Computed values

We ran r2SCAN+rVV10 on RuAl(111) (Pm-3m) on top of Bi2Te3(0001) (R-3m) and found that its minimum atom–atom distance between film and substrate is 2.60 angstrom. We ran r2SCAN meta-GGA on Eu2GeB2O8 (Pbcn) and found that its net magnetic moment μ is 0.92 μ_B/atom. When SbGaF6 (R-3) is calculated with WC, the frequency of the lowest Γ-point optical mode (negative values denote imaginary frequencies) is 115.4 cm-1. We ran SevenNet-0+D3(BJ) (machine-learned potential) on CsNdO2 (R-3m) (at 2 gigapascals) and found that its frequency of the lowest Γ-point optical mode (negative values denote imaginary frequencies) is 55.74 cm-1.